Na₂Cr(AsO₄)(CO₃) (space group P2₁/m) by r2SCAN+U → main component V_zz of the EFG tensor at Na 1.24 ×10²¹ V/m², Na quadrupolar asymmetry parameter η_Q 0.61, size of the Na NMR quadrupolar coupling C_Q 3.11 MHz, maximum sodium nuclear quadrupole resonance (NQR) frequency 1.65 MHz, main component V_zz of the EFG tensor at Cr 0.65 ×10²¹ V/m², Cr quadrupolar asymmetry parameter η_Q 0.16
C₈H₁₆Cl₂O₂Pt (space group C2/c) by r2SCAN+rVV10 → main component V_zz of the EFG tensor at O 13.3 ×10²¹ V/m², O quadrupolar asymmetry parameter η_Q 0.24, size of the O NMR quadrupolar coupling C_Q 8.23 MHz, maximum oxygen nuclear quadrupole resonance (NQR) frequency 2.44 MHz, main component V_zz of the EFG tensor at Cl 15.3 ×10²¹ V/m², Cl quadrupolar asymmetry parameter η_Q 0.08
Sr₂Zn₄InGe₃ (space group P-4m2) by r2SCAN → main component V_zz of the EFG tensor at Sr 2.59 ×10²¹ V/m², Sr quadrupolar asymmetry parameter η_Q 0.52, size of the Sr NMR quadrupolar coupling C_Q 19.1 MHz, maximum strontium nuclear quadrupole resonance (NQR) frequency 3.12 MHz, main component V_zz of the EFG tensor at In -16.7 ×10²¹ V/m², In quadrupolar asymmetry parameter η_Q 0.00
Ta₃IrAl₂C (space group Fd-3m) by r2SCAN → main component V_zz of the EFG tensor at Ta -18.0 ×10²¹ V/m², size of the Ta NMR quadrupolar coupling C_Q 1378 MHz, maximum tantalum nuclear quadrupole resonance (NQR) frequency 291 MHz, main component V_zz of the EFG tensor at Al 0.70 ×10²¹ V/m², Al quadrupolar asymmetry parameter η_Q 0.00
C₁₅H₁₂MoN₂O₆ (space group P-1) by r2SCAN+rVV10 → main component V_zz of the EFG tensor at Mo -8.56 ×10²¹ V/m², Mo quadrupolar asymmetry parameter η_Q 0.55, size of the Mo NMR quadrupolar coupling C_Q 4.55 MHz, maximum molybdenum nuclear quadrupole resonance (NQR) frequency 1.30 MHz
Fr₃MnBr₅ (space group I4/mcm) by r2SCAN+U+rVV10 → main component V_zz of the EFG tensor at Mn -0.41 ×10²¹ V/m², Mn quadrupolar asymmetry parameter η_Q 0.00, size of the Mn NMR quadrupolar coupling C_Q 3.24 MHz, maximum manganese nuclear quadrupole resonance (NQR) frequency 0.972 MHz
MnZrF₆·5H₂O (space group C2) by r2SCAN+U+rVV10 → main component V_zz of the EFG tensor at Mn 1.55 ×10²¹ V/m², Mn quadrupolar asymmetry parameter η_Q 0.61, size of the Mn NMR quadrupolar coupling C_Q 12.4 MHz, maximum manganese nuclear quadrupole resonance (NQR) frequency 3.49 MHz
Nb12In3Ga (space group Pmmm) by r2SCAN → main component V_zz of the EFG tensor at Ga -1.85 ×10²¹ V/m², Ga quadrupolar asymmetry parameter η_Q 0.40, size of the Ga NMR quadrupolar coupling C_Q 7.65 MHz, maximum gallium nuclear quadrupole resonance (NQR) frequency 3.92 MHz
Mn₂Co₂Pd₂GaAl (space group P-4m2) by r2SCAN → main component V_zz of the EFG tensor at Co 0.20 ×10²¹ V/m², Co quadrupolar asymmetry parameter η_Q 0.14, size of the Co NMR quadrupolar coupling C_Q 2.03 MHz, maximum cobalt nuclear quadrupole resonance (NQR) frequency 0.434 MHz, main component V_zz of the EFG tensor at Al -0.04 ×10²¹ V/m²
Ti₅WAl₂ (space group I4/mmm) by r2SCAN → main component V_zz of the EFG tensor at W 15.1 ×10²¹ V/m², W quadrupolar asymmetry parameter η_Q 0.01, main component V_zz of the EFG tensor at Al -1.54 ×10²¹ V/m², Al quadrupolar asymmetry parameter η_Q 0.04, size of the Al NMR quadrupolar coupling C_Q 5.46 MHz, maximum aluminum nuclear quadrupole resonance (NQR) frequency 1.64 MHz
ScZrNi₂Sb₂ (space group I-42d) by r2SCAN → main component V_zz of the EFG tensor at Sb -0.67 ×10²¹ V/m², Sb quadrupolar asymmetry parameter η_Q 0.40, size of the Sb NMR quadrupolar coupling C_Q 8.79 MHz, maximum antimony nuclear quadrupole resonance (NQR) frequency 2.56 MHz
Ca2LaPtO6 (space group P21/c) by r2SCAN → main component V_zz of the EFG tensor at Ca -2.94 ×10²¹ V/m², Ca quadrupolar asymmetry parameter η_Q 0.91, size of the Ca NMR quadrupolar coupling C_Q 2.90 MHz, maximum calcium nuclear quadrupole resonance (NQR) frequency 0.566 MHz, main component V_zz of the EFG tensor at La 9.81 ×10²¹ V/m², La quadrupolar asymmetry parameter η_Q 0.93
Y₄PdGe₈ (space group Pmm2) by r2SCAN → main component V_zz of the EFG tensor at Pd 1.55 ×10²¹ V/m², Pd quadrupolar asymmetry parameter η_Q 0.97, size of the Pd NMR quadrupolar coupling C_Q 24.7 MHz, maximum palladium nuclear quadrupole resonance (NQR) frequency 6.56 MHz
NbCuAl (space group I4mm) by r2SCAN → main component V_zz of the EFG tensor at Nb 4.59 ×10²¹ V/m², Nb quadrupolar asymmetry parameter η_Q 0.00, size of the Nb NMR quadrupolar coupling C_Q 35.5 MHz, maximum niobium nuclear quadrupole resonance (NQR) frequency 5.92 MHz, main component V_zz of the EFG tensor at Cu -1.35 ×10²¹ V/m², Cu quadrupolar asymmetry parameter η_Q 0.00
TaNb₃In₂C₂ (space group P3m1) by r2SCAN → main component V_zz of the EFG tensor at Ta 10.4 ×10²¹ V/m², Ta quadrupolar asymmetry parameter η_Q 0.00, size of the Ta NMR quadrupolar coupling C_Q 800 MHz, maximum tantalum nuclear quadrupole resonance (NQR) frequency 171 MHz
Sr₆(BP₄O₁₆)(PO₄) (space group I-4c2) by r2SCAN → main component V_zz of the EFG tensor at B -0.017 ×10²¹ V/m², B quadrupolar asymmetry parameter η_Q 0.00, size of the B NMR quadrupolar coupling C_Q 0.017 MHz, maximum boron nuclear quadrupole resonance (NQR) frequency 0.008 MHz
PbOsBr₆ (space group C2/c) by r2SCAN+rVV10 → main component V_zz of the EFG tensor at Pb 9.08 ×10²¹ V/m², Pb quadrupolar asymmetry parameter η_Q 0.28
CaNi₅P₃ (space group Cmcm) by r2SCAN → main component V_zz of the EFG tensor at Ca 0.21 ×10²¹ V/m², Ca quadrupolar asymmetry parameter η_Q 0.16, size of the Ca NMR quadrupolar coupling C_Q 0.204 MHz, maximum calcium nuclear quadrupole resonance (NQR) frequency 0.044 MHz
SrPuRuO₆ (space group P-31c) by r2SCAN+U → main component V_zz of the EFG tensor at Sr -3.16 ×10²¹ V/m², Sr quadrupolar asymmetry parameter η_Q 0.09, size of the Sr NMR quadrupolar coupling C_Q 23.3 MHz, maximum strontium nuclear quadrupole resonance (NQR) frequency 3.88 MHz, main component V_zz of the EFG tensor at Ru 0.94 ×10²¹ V/m², Ru quadrupolar asymmetry parameter η_Q 0.39
Sr₂BiZnO₅ (space group Cmc2₁) by r2SCAN → main component V_zz of the EFG tensor at Bi 8.60 ×10²¹ V/m², Bi quadrupolar asymmetry parameter η_Q 0.49, size of the Bi NMR quadrupolar coupling C_Q 87.7 MHz, maximum bismuth nuclear quadrupole resonance (NQR) frequency 14.3 MHz, main component V_zz of the EFG tensor at Zn 8.98 ×10²¹ V/m², Zn quadrupolar asymmetry parameter η_Q 0.22
K₂ThTe₃O₁₂ (space group Pnma) by r2SCAN → main component V_zz of the EFG tensor at Th -16.1 ×10²¹ V/m², Th quadrupolar asymmetry parameter η_Q 0.62, size of the Th NMR quadrupolar coupling C_Q 1214 MHz, maximum thorium nuclear quadrupole resonance (NQR) frequency 342 MHz
Zr3Ni3As4 (space group I-43d) by r2SCAN → main component V_zz of the EFG tensor at Zr 5.64 ×10²¹ V/m², Zr quadrupolar asymmetry parameter η_Q 0.00, size of the Zr NMR quadrupolar coupling C_Q 24.0 MHz, maximum zirconium nuclear quadrupole resonance (NQR) frequency 7.20 MHz, main component V_zz of the EFG tensor at Ni 0.92 ×10²¹ V/m², Ni quadrupolar asymmetry parameter η_Q 0.00
BaSr₂RhIn (space group P4/mmm) by r2SCAN → main component V_zz of the EFG tensor at Sr -9.72 ×10²¹ V/m², Sr quadrupolar asymmetry parameter η_Q 0.09, size of the Sr NMR quadrupolar coupling C_Q 71.7 MHz, maximum strontium nuclear quadrupole resonance (NQR) frequency 11.9 MHz, main component V_zz of the EFG tensor at Rh -13.9 ×10²¹ V/m²
Sr₂Mg₁₂Ga₇ (space group P-3) by r2SCAN → main component V_zz of the EFG tensor at Sr -2.52 ×10²¹ V/m², Sr quadrupolar asymmetry parameter η_Q 0.00, size of the Sr NMR quadrupolar coupling C_Q 18.6 MHz, maximum strontium nuclear quadrupole resonance (NQR) frequency 3.09 MHz
Ag3OsCl2F6 (space group C2/m) by r2SCAN → main component V_zz of the EFG tensor at Cl -7.74 ×10²¹ V/m², Cl quadrupolar asymmetry parameter η_Q 0.99, size of the Cl NMR quadrupolar coupling C_Q 15.3 MHz, maximum chlorine nuclear quadrupole resonance (NQR) frequency 8.81 MHz
Gd₂In (space group P6₃/mmc) by r2SCAN → main component V_zz of the EFG tensor at In 1.74 ×10²¹ V/m², In quadrupolar asymmetry parameter η_Q 0.00, size of the In NMR quadrupolar coupling C_Q 32.5 MHz, maximum indium nuclear quadrupole resonance (NQR) frequency 5.41 MHz
LaLuNi2Si4 (space group Amm2) by r2SCAN → main component V_zz of the EFG tensor at La 6.26 ×10²¹ V/m², La quadrupolar asymmetry parameter η_Q 0.47, size of the La NMR quadrupolar coupling C_Q 31.2 MHz, maximum lanthanum nuclear quadrupole resonance (NQR) frequency 6.53 MHz, main component V_zz of the EFG tensor at Lu 4.82 ×10²¹ V/m², Lu quadrupolar asymmetry parameter η_Q 0.43
CoNi₅Pt₂ (space group I4/mmm) by r2SCAN → main component V_zz of the EFG tensor at Co 3.17 ×10²¹ V/m², Co quadrupolar asymmetry parameter η_Q 0.00, size of the Co NMR quadrupolar coupling C_Q 32.2 MHz, maximum cobalt nuclear quadrupole resonance (NQR) frequency 6.89 MHz
Ca₃GeO₄Cl₂ (space group Pnma) by r2SCAN → main component V_zz of the EFG tensor at Ge -4.46 ×10²¹ V/m², Ge quadrupolar asymmetry parameter η_Q 0.33, size of the Ge NMR quadrupolar coupling C_Q 21.1 MHz, maximum germanium nuclear quadrupole resonance (NQR) frequency 3.49 MHz, main component V_zz of the EFG tensor at Cl -3.80 ×10²¹ V/m², Cl quadrupolar asymmetry parameter η_Q 0.33
La₄TeSeS₂ (space group P2/m) by r2SCAN+rVV10 → main component V_zz of the EFG tensor at Te 1.17 ×10²¹ V/m², Te quadrupolar asymmetry parameter η_Q 0.78, main component V_zz of the EFG tensor at Se 0.82 ×10²¹ V/m², Se quadrupolar asymmetry parameter η_Q 0.74
BaIn2Sn3 (space group C2/m) by r2SCAN → main component V_zz of the EFG tensor at Ba 2.79 ×10²¹ V/m², Ba quadrupolar asymmetry parameter η_Q 0.88, size of the Ba NMR quadrupolar coupling C_Q 15.9 MHz, maximum barium nuclear quadrupole resonance (NQR) frequency 8.93 MHz
RbNa₂PuF₆ (space group R3) by r2SCAN+U → main component V_zz of the EFG tensor at Rb 4.20 ×10²¹ V/m², Rb quadrupolar asymmetry parameter η_Q 0.10, size of the Rb NMR quadrupolar coupling C_Q 13.6 MHz, maximum rubidium nuclear quadrupole resonance (NQR) frequency 6.79 MHz